SevenNet-0 (machine-learned potential) predicts that YFeNi3Pt (P-6m2) has a unit cell volume (6 atoms) of 89.31 Å³. DFT (PBEsol) predicts that GaN₃Sc₂ (No. 71) has a cell volume V (12 atoms) of 128.1 Å³ and a volume per atom of 10.68 Å³. PET-OMat-S (machine-learned potential) predicts that MnPd₂Sb (No. 221) has a unit-cell volume (16 atoms) of 275.7 Å³ and a volume per atom of 17.23 Å³. DFT (PBEsol) predicts that Ni4Re (I4/m) has a cell volume of 111.0 Å³, a number of atoms in the cell of 10 and a volume per atom of 11.10 Å³. DFT (PBEsol) gives LuAg2 (I4/mmm) a conventional cell volume of 117.1 Å³ and a number of atoms in the cell of 6. SevenNet-0 (machine-learned potential) gives Li₂S₆SiY₂ (No. 9) a unit cell volume (44 atoms) of 987.9 Å³. DFT (r2SCAN) predicts that SiW (No. 129) has a volume of the unit cell of 55.96 Å³ and a number of atoms in the cell of 4. DFT (r2SCAN) predicts that InIrMgZr (No. 216) has a cell volume (Z = 4) of 287.0 Å³. DFT (r2SCAN) predicts that Cd₆LaSc (No. 123) has a cell volume V of 184.4 Å³ and a number of atoms in the cell of 8. hybrid DFT (HSE06) gives cubic pyrochlore Cd₂Nb₂O₇ a unit cell volume of 1117 Å³ and a number of atoms in the cell of 88. r2SCAN+rVV10 predicts that SrTe₂Tl₂ (No. 166) has a unit-cell volume (hexagonal axes, Z = 3) of 540.5 Å³ and a volume per atom of 36.03 Å³. rev-vdW-DF2 gives Ca₂ClFeO₃ (No. 129) a volume of the unit cell (14 atoms) of 197.8 Å³ and a volume per atom of 14.13 Å³.